When Ca3YRhO6 (R-3c, no. 167) (calculated at 600 K) is calculated with r²SCAN, the median free path (heat carriers) is 5.1 nm, the median speed (heat carriers) is 3.2 km/s and the median lifetime (heat carriers) is 1.4 ps.
When Ca2Ga2O2Se3 (P-3m1) (at 300 K) is calculated with r²SCAN+rVV10, the median free path (heat carriers) is 52 nm, the median speed (heat carriers) is 2.4 km/s and the median lifetime (heat carriers) is 21 ps.
When ordered Cd0.5Zn0.5Se (Pmn21, no. 31) (calculated at 300 K) is calculated with r²SCAN+rVV10, the median free path (heat carriers) is 60 nm, the median speed (heat carriers) is 1.7 km/s and the median lifetime (heat carriers) is 39 ps.
We ran r²SCAN+rVV10 on Pt2SnO6 (C2/m) (at 600 K) and found that its median free path (heat carriers) is 37 nm, its median speed (heat carriers) is 3.8 km/s and its median lifetime (heat carriers) is 9.7 ps.
We ran r²SCAN+rVV10 on Ga4AlSb5 (R3m) (at 600 K) and found that its median free path (heat carriers) is 270 nm, its median speed (heat carriers) is 2.2 km/s and its median lifetime (heat carriers) is 130 ps.
We ran r²SCAN on LuCu2O4 (C2/c, no. 15) (calculated at 300 K) and found that its median free path (heat carriers) is 100 nm, its median speed (heat carriers) is 2.9 km/s and its median lifetime (heat carriers) is 29 ps.
We ran r²SCAN on CdBeSe2 (I-42d, no. 122) (calculated at 600 K) and found that its median free path (heat carriers) is 70 nm, its median speed (heat carriers) is 2.2 km/s and its median lifetime (heat carriers) is 31 ps.
When AlB2-type scandium diboride (calculated at 600 K) is calculated with r²SCAN, the median free path (heat carriers) is 39 nm, the median speed (heat carriers) is 6.2 km/s and the median lifetime (heat carriers) is 6.2 ps.
When InAsO4 (Pnma) (at 600 K) is calculated with r²SCAN, the median free path (heat carriers) is 17 nm, the median speed (heat carriers) is 2.6 km/s and the median lifetime (heat carriers) is 6.1 ps.
We ran r²SCAN+rVV10 on HfNBr (Pmmn) (at 300 K) and found that its median free path (heat carriers) is 20 nm, its median speed (heat carriers) is 2.4 km/s and its median lifetime (heat carriers) is 11 ps.
We ran r²SCAN on Hf5Si4 (P41212, no. 92) (calculated at 600 K) and found that its median free path (heat carriers) is 63 nm, its median speed (heat carriers) is 2.8 km/s and its median lifetime (heat carriers) is 19 ps.
We ran r²SCAN on LaPO4 (P6222) (at 600 K) and found that its median free path (heat carriers) is 12 nm, its median speed (heat carriers) is 2.8 km/s and its median lifetime (heat carriers) is 3.9 ps.
We ran r²SCAN on NbRhSn half-Heusler (calculated at 300 K) and found that its median free path (heat carriers) is 72 nm, its median speed (heat carriers) is 2.7 km/s and its median lifetime (heat carriers) is 22 ps.
We ran r²SCAN on Li4TaN3 (Ibca, no. 73) (calculated at 300 K) and found that its median free path (heat carriers) is 52 nm, its median speed (heat carriers) is 3.3 km/s and its median lifetime (heat carriers) is 15 ps.
When SrRhGe3 (I4mm, no. 107) (calculated at 300 K) is calculated with r²SCAN, the median free path (heat carriers) is 14 nm, the median speed (heat carriers) is 2.1 km/s and the median lifetime (heat carriers) is 6.5 ps.
When Ag2MgGeSe4 (I-4, no. 82) (calculated at 300 K) is calculated with r²SCAN+rVV10, the median free path (heat carriers) is 2.3 nm, the median speed (heat carriers) is 1.2 km/s and the median lifetime (heat carriers) is 2.0 ps.
When Ag2NiPdO4 (P2/m, no. 10) (calculated at 600 K) is calculated with r²SCAN+U, the median free path (heat carriers) is 16 nm, the median speed (heat carriers) is 3.0 km/s and the median lifetime (heat carriers) is 5.0 ps.
We ran r²SCAN on SrGaH5 (Pnma) (at 300 K) and found that its median free path (heat carriers) is 8.4 nm, its median speed (heat carriers) is 2.0 km/s and its median lifetime (heat carriers) is 4.7 ps.
When Pb3Bi2S6 (C2/m, no. 12) (calculated at 300 K) is calculated with r²SCAN+rVV10, the median free path (heat carriers) is 6.4 nm, the median speed (heat carriers) is 1.3 km/s and the median lifetime (heat carriers) is 5.5 ps.
When YAgGe (F-43m, no. 216) (calculated at 300 K) is calculated with r²SCAN, the median free path (heat carriers) is 88 nm, the median speed (heat carriers) is 2.3 km/s and the median lifetime (heat carriers) is 30 ps.
We ran r²SCAN on Co7NiSi16 (Fm-3m, no. 225) (calculated at 600 K) and found that its median free path (heat carriers) is 16 nm, its median speed (heat carriers) is 4.1 km/s and its median lifetime (heat carriers) is 3.5 ps.
We ran r²SCAN+U on SrNi2V2O8 (I41cd, no. 110) (calculated at 600 K) and found that its median free path (heat carriers) is 7.4 nm, its median speed (heat carriers) is 2.6 km/s and its median lifetime (heat carriers) is 2.9 ps.
We ran r²SCAN on Cu2SiSeS2 (Imm2, no. 44) (calculated at 600 K) and found that its median free path (heat carriers) is 57 nm, its median speed (heat carriers) is 2.6 km/s and its median lifetime (heat carriers) is 19 ps.
We ran r²SCAN+U on MnO2 (manganese dioxide) (P42/m, no. 84) (calculated at 600 K) and found that its median free path (heat carriers) is 34 nm, its median speed (heat carriers) is 4.0 km/s and its median lifetime (heat carriers) is 7.6 ps.
When MnInAlS4 (I-4, no. 82) (calculated at 300 K) is calculated with r²SCAN, the median free path (heat carriers) is 130 nm, the median speed (heat carriers) is 2.4 km/s and the median lifetime (heat carriers) is 46 ps.
When MgZrN2 (Pnma, no. 62) (calculated at 600 K) is calculated with r²SCAN, the median free path (heat carriers) is 59 nm, the median speed (heat carriers) is 4.1 km/s and the median lifetime (heat carriers) is 10 ps.
We ran r²SCAN+U on Ni2Si(P2O7)2 (C2/c) (at 600 K) and found that its median free path (heat carriers) is 5.4 nm, its median speed (heat carriers) is 2.9 km/s and its median lifetime (heat carriers) is 2.0 ps.
When NaLi2LaP2 (P-3m1, no. 164) (calculated at 600 K) is calculated with r²SCAN, the median free path (heat carriers) is 14 nm, the median speed (heat carriers) is 2.9 km/s and the median lifetime (heat carriers) is 4.3 ps.
We ran r²SCAN+U on V(CO3)2 (vanadium(IV) carbonate) (P21/c, no. 14) (calculated at 600 K) and found that its median free path (heat carriers) is 3.6 nm, its median speed (heat carriers) is 3.3 km/s and its median lifetime (heat carriers) is 1.1 ps.
We ran r²SCAN+U on La2NiCoO6 (R-3, no. 148) (calculated at 600 K) and found that its median free path (heat carriers) is 2.1 nm, its median speed (heat carriers) is 2.5 km/s and its median lifetime (heat carriers) is 1.1 ps.
We ran r²SCAN on Ca2MoN3 (P-1, no. 2) (calculated at 600 K) and found that its median free path (heat carriers) is 7.1 nm, its median speed (heat carriers) is 3.3 km/s and its median lifetime (heat carriers) is 2.0 ps.
We ran r²SCAN on La2Cu2O5 (P42/m) (at 600 K) and found that its median free path (heat carriers) is 24 nm, its median speed (heat carriers) is 3.3 km/s and its median lifetime (heat carriers) is 7.1 ps.